Computed values

InLu₅ in P4/mmm, at the lattice parameters of Y₅In by HISS -> calculated band gap Eg 0.00 eV
Cr₆SiW in Pm-3 by HSEsol -> calculated band gap Eg 0.00 eV
Ga₂Te₃ in Cc by HSE06 -> calculated band gap Eg 1.35 eV [measured: Ga2Te3 (F-43m): band gap 1.3 eV]
Cu₂MnSnTe₄ in I-42m by HSE06 -> calculated band gap Eg 0.81 eV
C₅₁H₃₃Cl₃O₄S₄ in P1, at 2 GPa by evGW0@r²SCAN -> calculated band gap Eg 4.79 eV
PbCu2SiTe4 in I222, on the lattice of BaCu2SiTe4 by HSE06 -> calculated band gap Eg 1.11 eV
SrAg2TiS4 in I222 by r2SCAN -> calculated band gap Eg 0.37 eV
BBa₃O₃Sb in P6₃/mmc by HSE06 -> calculated band gap Eg 2.35 eV
AlGa₃P₄ in Pmm2 by HSE06 -> calculated band gap Eg 2.30 eV
Tm2SiO5 in P21/c by HSE06 (remark: 4f levels left out) -> calculated band gap Eg 6.51 eV
SSn₅Te₄ in I4/mmm by HSE06 -> calculated band gap Eg 0.00 eV
NiPtTi₂ in Pmmn by r2SCAN -> calculated band gap Eg 0.00 eV
Ge₅S₂Se₂Te in R3m by r2SCAN -> calculated band gap Eg 0.42 eV
FeNbO₆Ta in P4₂nm by HSE06 -> calculated band gap Eg 2.14 eV
LiCaAs in P4/nmm by PBEsol -> calculated band gap Eg 1.19 eV
PbPt₃Si₂Ti₃ in Imm2, at the lattice parameters of Ti₃Pt₃GeSi₂ by AM05 -> calculated band gap Eg 0.94 eV